When a configurationally random alloy of MgxSn1−xO (x = 0.877) in Fm-3m is calculated with r2SCAN (remark: The cell didn't keep the structure that is given, since its atoms moved up to 1.1 Å from their sites and it was strained by 7%, so its values are those of a distorted form), the ⟨Mg–O⟩ bond length is 2.18 angstrom and the ⟨Sn–O⟩ bond length is 2.47 angstrom.